Calculated properties

hexagonal WMoS2Te2 (P-6m2, #187), uniaxially strained by +0.5% along [0001] by PBE+D3(BJ) → wavenumber of the lowest-lying optical phonon at the Brillouin zone centre (negative if imaginary) 33.95 cm⁻¹
trigonal GaBPSb (P3m1, #156), pressure: 3 GPa by GGA-PBEsol → V/N 18.4 Å³/atom
cubic anhydrous beryllium sulfate (P-43n, #218) by r2SCAN+rVV10 → bulk modulus of elasticity 28 GPa, shear modulus G 29 GPa, Young's modulus E 65 GPa
α-stannous sulfide by derived from G0W0 from r2SCAN → theoretical absolute offset of the G₀W₀ energy gap E_g from 0.8 eV 0.49 eV
double perovskite Ba2ZnMoO6 by mBJ → theoretical band gap 2.86 eV
layered LiCoO2 (R-3m), -0.75% biaxial strain in the (0001) plane by RPBE → wavenumber of the lowest-lying optical phonon at the Brillouin zone centre (negative if imaginary) 246.4 cm⁻¹
orthorhombic TlCu2NbS4 (Ama2, #40), gap: HSE06, wavelength: 470, thickness: 500 by r2SCAN+rVV10 with independent particles and HSE06's gap, where absorption reaches 1 per μm → E(α = 1 μm⁻¹) 2.64 eV
LiTiReO6 (P312) by r2SCAN meta-GGA → crystal density 5.54 g/cm³, signed distance to the hull of all other phases (positive above) 162 meV atom⁻¹, cohesive energy per atom 5.67 eV per atom